First-principles data

CsTiSe$_{2}$ (C2/c, #15) / r²SCAN+rVV10 / effective mass of electrons: 1.90 mₑ
2H β-copper(I) thiocyanate / r2SCAN meta-GGA / effective mass of electrons: 0.86 mₑ
Ca$_{5}$MgTe$_{5}$S (Cm, #8) / HSE06 hybrid DFT (remark: doubtful) / effective mass of electrons: 0.36 mₑ
Hf2ZrPtS8 (C2/m) / mTASK (remark: doubtful) / effective mass of electrons: 0.51 mₑ
Tl$_{2}$CuPu$_{3}$O$_{12}$ (C2/m, #12) / r2SCAN meta-GGA / effective mass of electrons: 4.00 mₑ
Cs(O$_{2}$)$_{4}$ (Immm, #71) / r²SCAN+rVV10 / effective mass of electrons: 5.30 mₑ
BiAlTeO6 (P-31c) / r2SCAN meta-GGA / effective mass of electrons: 0.52 mₑ
Rb$_{2}$Mg$_{3}$F$_{8}$ (C2/m, #12) / r2SCAN meta-GGA / effective mass of electrons: 0.58 mₑ
fresnoite-type (NH$_{4}$)$_{2}$V$_{3}$O$_{8}$ / r²SCAN+U+rVV10 / effective mass of electrons: 9.80 mₑ
Na$_{2}$TlCrF$_{8}$ (Cmmm, #65) / r²SCAN+U / effective mass of electrons: 1.10 mₑ
Rb2MgGeS4 (I-42m) / TASK / effective mass of electrons: 1.02 mₑ
Ag2Ta4O11 (R-3c) / r2SCAN meta-GGA / effective mass of electrons: 0.54 mₑ
CaAtF (P4/nmm, #129) / r²SCAN+rVV10 / effective mass of electrons: 0.26 mₑ
NaPa(AsO$_{4}$)$_{2}$ (I-4m2, #119) / r2SCAN meta-GGA / effective mass of electrons: 16.00 mₑ
SrTi(PO4)2 (C2/c) / r2SCAN meta-GGA / effective mass of electrons: 4.30 mₑ
TiO2(B) (C2/m), +6.75% shear strain between [001] and [010] / GFN1-xTB (tight binding) (remark: doubtful) / effective mass of electrons: 2.47 mₑ; vs expt.: unstrained TiO2 (anatase, I41/amd): electron mass = 1 m_e (single crystal)
YAgSnS$_{3}$ (P2$_{1}$/m, #11) / r2SCAN meta-GGA / effective mass of electrons: 0.79 mₑ
Ruddlesden-Popper strontium orthotitanate, +1.5% shear strain between [110] and [001] / r2SCAN meta-GGA (remark: doubtful) / effective mass of electrons: 0.65 mₑ
Ba$_{2}$MgS$_{2}$Br$_{2}$ (I4/mmm, #139) / DFT-LDA / effective mass of electrons: 0.71 mₑ
K2MgSnSe4 (I-42m) / r²SCAN+rVV10 / effective mass of electrons: 0.45 mₑ
Li$_{3}$Sc$_{3}$ZrSe$_{8}$ (R-3m, #166) / r2SCAN meta-GGA / effective mass of electrons: 0.70 mₑ
monoclinic neodymium aluminum borate (C2/c, #15) / r2SCAN meta-GGA / effective mass of electrons: 2.00 mₑ
TePI (P3m1, #156) / DFT-LDA (remark: doubtful) / effective mass of electrons: 0.19 mₑ
ZnTeO4 (C2/c) / r2SCAN meta-GGA / effective mass of electrons: 0.36 mₑ